Computed values

AlYCO (No. 186) by r2SCAN meta-GGA => magnetic moment 0.00 μB per formula unit
GaZnNd (No. 186) by r2SCAN meta-GGA (remark: 4f moments left out) => magnetic moment 0.00 μB per formula unit
Ni<sub>2</sub>CoRu<sub>2</sub> (No. 12) by HSE06 hybrid DFT (remark: doubtful: the cell isn't fully relaxed; another spin order may be lower) => net magnetic moment 4.62 μB/formula unit
Co<sub>2</sub>La<sub>2</sub>Si<sub>2</sub>C (No. 12) by r2SCAN meta-GGA => total spin moment 0.00 μB/formula unit
CrSrNaF<sub>6</sub> (No. 14) by r²SCAN+U => net moment 3.00 μB/formula unit
cubic Sr2NiWO6 (Fm-3m) by r²SCAN+U => net magnetic moment per formula unit 0.00 μB
RuInO<sub>3</sub> (No. 62) by r2SCAN meta-GGA => net moment 1.0 μB/formula unit
AuCo<sub>2</sub>Zr<sub>2</sub> (No. 71) by r²SCAN+SOC (remark: another spin order may be lower) => total magnetic moment 0.76 μB per formula unit
LiCsCl<sub>2</sub> (No. 129) by r²SCAN+rVV10 => total spin moment per formula unit 0.00 μB
Cs2BiCuBr6 (Fm-3m) by r²SCAN+rVV10 => net magnetic moment 0.00 μB/formula unit
MoZnCa<sub>2</sub>O<sub>6</sub> (No. 146) by r2SCAN meta-GGA => total spin moment 0.00 μB per formula unit
Ni<sub>3</sub>MnLi<sub>4</sub>O<sub>8</sub> (No. 166) by PBE+U => magnetic moment 6.99 μB/formula unit